First-principles data

When a single oxygen impurity atom in trigonal C1 Mg1 Sc2 (#156) is calculated with DFT-r2SCAN, the heat of solution of O on C's site is -7.85 eV, the heat of solution of O on C's site at saturation is -1.01 eV and the change of volume by one atom of O on C's site is -11.6 Å³.